crystal	space group	theory	result
rock-salt indium nitride	Fm$\bar{3}$m	r2SCAN+rVV10	unit cell volume 100.0 Å³; number of atoms in the cell 8; volume per atom 12.50 Å³
Ba$_2$IrO$_4$	I4/mmm	PBEsol	unit cell volume (14 atoms) 209.2 Å³; volume per atom 14.94 Å³
ZrRuPdGa	I$\bar{4}$m2	r2SCAN	unit-cell volume (Z = 2) 126.6 Å³
LaCu3BeSi	P-6m2	PBEsol	unit cell volume (Z = 1) 88.62 Å³
Sc$_2$BiSbO$_8$	Immm	r2SCAN	volume of the unit cell (24 atoms) 296.4 Å³
CoC$_2$N$_2$S$_2$	P$\bar{1}$	r2SCAN+rVV10	unit cell volume 106.1 Å³; number of formula units Z 1
GeHfO$_4$	Cmmm	LDA	unit cell volume (12 atoms) 127.0 Å³; volume per atom 10.58 Å³
Ce$_2$TaReN$_6$	P2$_1$/c	r2SCAN	unit cell volume (20 atoms) 244.8 Å³; volume per atom 12.24 Å³